According to r2SCAN, Fe2AsTe3 (Pm) has a total spin magnetic moment with spin-orbit coupling of 1.08 μB per formula unit.
At the r2SCAN level, lithium gallium nitride (Ia-3, no. 206) (-2% isotropic strain within the (110) plane) (remark: without LO-TO splitting) shows a maximum zone-center phonon frequency (no LO-TO splitting) of 789 cm-1.
At the r2SCAN level, Sc6RuAs2 (P-62m) shows a nearest-neighbour bond length d(Sc–Ru) of 2.65 Å and a nearest-neighbour bond length d(Sc–As) of 2.82 Å.
At the r2SCAN+rVV10 level, the 121Sb Mössbauer parameters of Zn2Ba3Sb4 (C2/m, no. 12) shows a mean IS (vs. InSb) of 0.01 mm/s.
At the r2SCAN+rVV10 level, Mg3SnP2Se2 (Pmmm) shows a density of 3.21 g cm⁻³, an energy relative to competing phases of 68 meV per atom and a cohesive energy per atom of 3.55 eV per atom.
According to r2SCAN+rVV10, P6/mmm ScB2(0001) on 6H SiC(0001)B has a shortest nearest-neighbour distance across the interface of 2.39 Å and an interface dipole of -1.10 eV.
At the r2SCAN level, PtBa2LiO6 (Fm-3m, no. 225) shows an electron band mass of 0.96 mₑ.
According to PET-OMat-S (machine-learned potential), ordered Cd0.25Zn0.75S (I-42m, no. 121) has an elastic stiffness coefficient c44 of 40.07 GPa, a Poisson's ratio (Voigt–Reuss–Hill average) of 0.303, a polycrystalline longitudinal sound velocity of 4.966 km s⁻¹, a vt (polycrystal) of 2.640 km s⁻¹ and a θD from elastic constants of 315.6 K.
At the r2SCAN level, HfY2CaO6 (R3, no. 146) shows an electron density-of-states effective mass of 0.59 mₑ, an effective conduction band density of states (300 K) of 1.1e+19 cm^-3, a gap to the next-higher conduction band of 0.93 eV, a hole eff. mass of 6.5 mₑ, a density-of-states mass md* for holes of 14 mₑ and an effective density of states in the valence band at 300 K of 1.3e+21 cm^-3.
According to HSE06+SOC, electrons in KZn4Sb3O12 (R3) has a S (900 K, doping 1e+18 cm⁻³) of -482 uV/K, a S (900 K, doping 1e+19 cm⁻³) of -288 uV/K and a S (900 K, doping 1e+20 cm⁻³) of -117 uV/K.
At the r2SCAN+rVV10 level, Ag4SbSe4 (C2/m, no. 12) shows a mean Bader atomic volume of silver of 19.8 Å³, a mean Bader atomic volume of antimony of 21.0 Å³ and a mean Bader atomic volume of selenium of 25.0 Å³.
According to r2SCAN, Al3Pd4La2Ca (P-4m2, no. 115) has a mean Bader atomic volume of calcium of 13.2 Å³, a mean Bader atomic volume of lanthanum of 23.4 Å³, a mean Bader atomic volume of palladium of 28.5 Å³ and a mean Bader atomic volume of aluminum of 12.8 Å³.
At the HSE06 level, V2Cr2MgS8 (Imm2, no. 44) shows a calculated Eg^dir of 0.79 eV.
At the r2SCAN level, Ni2MgY6 (Immm, no. 71) shows a spectral reflectance R(λ) at 450 nm of 51 %, a spectral reflectance R(λ) at 550 nm of 53 %, a spectral reflectance R(λ) at 633 nm of 56 % and a spectral reflectance R(λ) at 650 nm of 57 %.
At the HSE06 level, AmCu2Ba2TlO7 (Pmm2, no. 25) shows a calculated Eg^dir of 1.74 eV.
At the r2SCAN level, CuAu-I Ga0.5Al0.5As shows a NLO coefficient d_powder of 47.7 pm/V, a maximum second-order NLO coefficient d for co-polarized fundamental and SH waves of 65.1 pm/V and a nonlinear optical Miller delta δM of 0.072 pm/V.